According to LDA+U, RbScZnBr3Cl3 (P1) (remark: doubtful: it includes the strain energy of another functional's geometry) has an energy relative to the composition-weighted average of RbScZnBr$_6$ and RbScZnCl$_6$ in their P312 forms of 0.151 meV atom⁻¹.